Simulation summary

monoclinic Hf₈C₄N₃ in C2/m, monoclinic / r²SCAN, from the optical spectrum / plasma energy of the free electrons: 3.78 eV
Tm6Ni2Sn in Immm / r²SCAN, from the optical spectrum / plasma energy of the free electrons: 1.59 eV
orthorhombic KBa₂Ag₃Te₆ (potassium barium silver telluride) in Pmmn, orthorhombic / r²SCAN+rVV10, from the optical spectrum / plasma energy of the free electrons: 3.96 eV
rhombohedral AlTi₄Si₂N₈ in R3m, rhombohedral, wavelength: 555, thickness: 200 / PBEsol, from the optical spectrum / plasma energy of the free electrons: 3.65 eV
orthorhombic Sr-Zn-Ga compound Sr₃ZnGa in Cmcm, orthorhombic / r²SCAN+rVV10, from the optical spectrum / plasma energy of the free electrons: 2.69 eV